Simulation summary

r2SCAN+rVV10 gives C9H6N12S4Zn4 (R3m) an energy above hull of 216 meV/atom, a cohesive energy of 4.68 eV/atom and a density of 2.45 g/cm³. HSE06 predicts that a defect pair of phosphorus substituting for germanium and aluminum substituting for germanium in hexagonal GeO2 has a binding energy (positive if they attract) (Fermi level at the host's own trapped hole's level) of -0.06 eV, a binding energy (positive if they attract) (Fermi level at mid-gap) of 1.05 eV and a binding energy (positive if they attract) (between neutral defects) of 5.06 eV.